Calculated properties

- WRu₃ [Pm-3m, #221]: r2SCAN incompressibility 334 GPa
- LaNi₃ZnAl [P2/m, #10]: r2SCAN elastic stiffness C44 49.3 GPa, elastic stiffness C55 40.6 GPa, elastic stiffness C66 59.7 GPa, elastic stiffness C15 11.7 GPa, elastic stiffness C25 -12.7 GPa, elastic stiffness C35 -1.5 GPa
- amorphous TiO2, Cl on O's site, mean over sites, Fermi level at the valence band's top, against Cl2 molecules and O2 molecules: HSE06 (remark: this method failed its lab check; a learned potential made the glass; the carrier often lies away from the defect) formation energy E^f[X^q] at q = -1 6.41 eV
- Pb3Se4 [C2/m]: PET-OMAD-S (machine-learned potential) G_VRH 10.42 GPa, modulus of elasticity (Hill average) 27.96 GPa, ν_H 0.342, longitudinal sound velocity v_l (polycrystalline) 2.401 km/s, transverse elastic wave velocity in the polycrystal 1.177 km/s, θ_D from the mean sound velocity 127.3 K
- ordered Ga₀.₇₅Al₀.₂₅N [P-43m, #215]: r2SCAN phonon cutoff frequency 792 cm⁻¹, highest LO phonon frequency at Γ 792 cm⁻¹, average phonon frequency 449 cm⁻¹, θ_D (from mean phonon frequency) 861 K, largest phonon DOS gap 138 cm⁻¹, vibrational energy at 0 K 83.5 meV per atom
- I4/m Zr5Te4(110) on P-3m1 MgCl2(0001): r2SCAN+rVV10 shortest film–substrate distance 3.27 angstrom, interface dipole potential 0.43 eV
- Rb3TiSe3 [C2/m]: r2SCAN+rVV10 average volume per atom 34 A^3/atom
- NaTl₃In₂Cl₆ [C2/m, #12]: HSE06 calculated smallest direct gap 2.35 eV, calculated E_g (with SOC) 2.21 eV, calculated E_g^dir (with SOC) 2.21 eV
- HfAu₆Zn₆ [P6/mmm, #191]: r2SCAN absorption cross section per particle volume (C_abs/V) for a small sphere immersed in water, 400 to 700 nm 13 μm²/μm³, absorption cross section per particle volume (C_abs/V) for a small sphere immersed in water, 700 to 1350 nm 3.2 μm²/μm³
- Sr₂NiNbO₆ [I4/m, #87]: r2SCAN+U mean Bader atomic volume of strontium 15.5 Å3, mean Bader atomic volume of nickel 7.4 Å3, mean Bader atomic volume of niobium 8.7 Å3, mean Bader atomic volume of oxygen 12.3 Å3
- HfV₂Mo [Immm, #71]: r2SCAN incompressibility 127 GPa
- tetragonal InGaP₂(100) [zincblende (110)]/orthorhombic Ag₂SO₄(011) junction: r2SCAN+rVV10 with HSE06 band edges VBO (film relative to the substrate) 1.36 eV, CBO (film relative to the substrate) -0.02 eV
- D022-TiGa₃: r2SCAN v_F (rms) 6.49 10⁵ m/s, plasma frequency along the a axis 4.98 eV, b-axis plasma frequency 4.98 eV, ω_p (E ∥ c) 4.49 eV
- IOF₃ [P2₁2₁2₁, #19]: r2SCAN and r2SCAN+rVV10 electronic part of the relative permittivity (ε_el) 2.96, phonon contribution to the static permittivity 4.95, optical refractive index 1.72, linear birefringence 0.092, reflectance in the transparent region below the gap 0.070, high-frequency polarizability α_∞ 6.99 Å³ per formula unit
- BaGe₃ [P6₃/mmc, #194]: r2SCAN interband ε_2 at 0.5 eV 11, interband ε_2 at 0.75 eV 8.9, interband ε_2 at 1 eV 8.9, interband ε_2 at 1.25 eV 9.3, interband ε_2 at 1.5 eV 6.9, interband ε_2 at 2 eV 8.0
- defect chalcopyrite HgAl₂Te₄: DD-r2SCANH with spin-orbit coupling excess of the smallest direct bandgap over the fundamental bandgap at the DD-r2SCANH level 0.02 eV
- La₆As₂P₃Te [C2/m, #12]: optB88-vdW average volume per atom 30 A^3/atom
- CoPd₅ [P-62m, #189], spins parallel: r2SCAN magnetic moment 0.7 μB/atom
- SrAuGa3 [Cmcm]: r2SCAN mean atoms-in-molecules (AIM) charge on Sr 1.41 e, mean atoms-in-molecules (AIM) charge on Au -1.18 e, mean atoms-in-molecules (AIM) charge on Ga -0.07 e
- Na₂Cr₂TiS₆ [C2/m, #12]: r2SCAN shifted to the HSE06 gap refractive index in the long-wavelength limit 2.78, electronic part of the relative permittivity (ε_el) 7.72, RI at 589 nm 3.99, double refraction at long wavelengths 0.528, birefringence at 589 nm 2.181, direct-transition absorption onset at α = 1 × 10⁴ cm⁻¹ 1.94 eV
- Sc3TaO7 [Cmcm]: r2SCAN heat of formation -3.5 eV atom⁻¹
- Bi₂Sn₂O₇ [Cc, #9]: r2SCAN m_e* 0.44 m_e
- Mg3Hg4STe6 [R3m]: PET-OMAD-S (machine-learned potential) average volume per atom 32 A^3/atom
- BiZrS₂ [R-3m, #166]: r2SCAN average volume per atom 24 A^3/atom
- BaAg2SnSeS3 [P1], electrons: r2SCAN+SOC (remark: The undoped crystal's own electrons and holes change the coefficient by 10 μV/K or more up to 10¹⁸ per cm³ at 900 K, and the second set's often at heavier doping and lower temperature too. Those values hang on the gap, and on giving electrons and holes the same relaxation time. r2SCAN usually makes a gap too narrow. HSE06 gives these bands a gap of 1.21 eV) (PF/τ)_max (600 K, abs(S) ≥ 100 μV/K) 6.1 ×10¹⁰ W/(m K² s)
- FePO₄-II, at 300 K: r2SCAN+U phonon frequency below which 50% of the heat is carried 90 cm⁻¹, phonon frequency below which 90% of the heat is carried 231 cm⁻¹
- KScO2 [R-3m], K vacancy, in the growth that favours it most: r2SCAN with HSE06 band edges (remark: further charges may be stable) formation energy in the 0 charge state with the Fermi level at the valence band maximum 1.19 eV, formation energy in the -1 charge state with the Fermi level at the valence band maximum 1.99 eV
- C14 YbOs₂, yttrium substituting for ytterbium, 1 in 12: optB86b-vdW electronic density of states near the Fermi level (within about 0.4 eV) 0.979 states/eV per atom
- ScPaTe₄ [P2/m, #10]: r2SCAN+rVV10 shifted to the HSE06 gap calculated absorption onset energy minus bandgap 0.31 eV, direct-transition absorption onset at α = 10 × 10⁴ cm⁻¹ 2.10 eV, optical absorption coefficient for vertical transitions at a wavelength of 589 nm 10 per μm, ideal solar conversion efficiency of a 0.5 micron thick PV cell without phonon-assisted absorption 22.0 %
- Ba3In2Sn3 [Cmcm]: r2SCAN main component V_zz of the EFG tensor at In 2.71 ×10²¹ V/m², asymmetry parameter of the electric field gradient at In 0.75, magnitude of the In quadrupole coupling constant 50.6 MHz, highest nuclear quadrupole resonance frequency of indium 8.03 MHz
- IrSbTe [P2₁3, #198]: r2SCAN Ir-projected mean phonon frequency 140 cm⁻¹, Sb-projected mean phonon frequency 163 cm⁻¹, Te-projected mean phonon frequency 157 cm⁻¹
- melt-quenched amorphous Ni₇₅Cu₁₇Si₈: r2SCAN (remark: a learned potential made the glass; some cells are partly ordered) harmonic heat capacity at 500 K 0.424 kJ/(kg K), harmonic heat capacity at 600 K 0.428 kJ/(kg K)